DFT results

Crystal & Space group & Functional & Result \\
\hline
cesium thallium antimonide (CsTl4Sb2) & Cmmm & r2SCAN+rVV10 & size of the Sb NMR quadrupolar coupling CQ 320 MHz; highest nuclear quadrupole resonance frequency of antimony 95.5 MHz \\
intermetallic ZrNbCr & Imma & r²SCAN & size of the Nb NMR quadrupolar coupling CQ 31.2 MHz; highest nuclear quadrupole resonance frequency of niobium 4.77 MHz; zz component of the Cr electric-field-gradient tensor in its principal axis system 1.14 ×10²¹ V/m²; EFG asymmetry parameter η at the Cr site 0.96; size of the Cr NMR quadrupolar coupling CQ 4.14 MHz; highest nuclear quadrupole resonance frequency of chromium 2.36 MHz \\